DFT results

r²SCAN run on FeHf2Si2 (No. 71) finished: maximum local moment m_max = 2.12 μ_B, saturation magnetization = 0.00 T, magnitude of the spin polarisation P at the Fermi energy = 0.0 %, ferromagnetic stabilization energy relative to the lowest competing magnetic order = -54 meV per magnetic atom